Computed values

crystal & space group & functional & remark & excess enthalpy over a mechanical mixture of I4mm Cs$_2$GeCl$_3$Br and I4mm Rb$_2$GeCl$_3$Br [meV atom⁻¹] \\
\hline
orthorhombic Cs$_3$RbGe$_2$Cl$_6$Br$_2$ & Amm2 & DFT-HSE06 & doubtful: the cell and its end members may not have kept one structure & -0.978 \\